Calculated properties

[r2SCAN+rVV10] melt-quenched amorphous hafnium barium oxide (Ba/(Hf+Ba) = 0.39) (remark: a learned potential made the glass): ⟨Z*⟩ of Ba = 2.77 e, ⟨Z*⟩ of Hf = 4.53 e, ⟨Z*⟩ of O = -2.39 e
[r2SCAN+rVV10] melt-quenched amorphous S-Ge-Te-Se (28 at.% Ge, 22 at.% Te and 7 at.% Se, balance S) (remark: a learned potential made the glass): ⟨Z*⟩ of Ge = 2.56 e, ⟨Z*⟩ of S = -1.52 e, ⟨Z*⟩ of Se = -1.11 e, ⟨Z*⟩ of Te = 0.04 e
[r2SCAN+rVV10] melt-quenched amorphous S-Se-As (37 at.% Se and 19 at.% As, balance S) (remark: a learned potential made the glass): ⟨Z*⟩ of As = 1.73 e, ⟨Z*⟩ of S = -0.58 e, ⟨Z*⟩ of Se = -0.21 e